Within r2SCAN meta-GGA, Cs3RbOs2O8 (cesium rubidium osmium oxide) (#164) is found to have a largest sphere-integrated spin magnetic moment of 0.66 μ_B.
Within r2SCAN meta-GGA, intermetallic Y2Co2Zn (#15) is found to have a largest sphere-integrated spin magnetic moment of 1.12 μ_B, an average spin splitting within 1 eV below the valence band maximum of 0.068 eV, an average spin splitting within 1 eV above the conduction band minimum of 0.11 eV, a largest transport spin polarization of 16 % and an energy of the most stable non-altermagnetic spin configuration with respect to the most stable altermagnetic one of 1.3 meV per magnetic atom.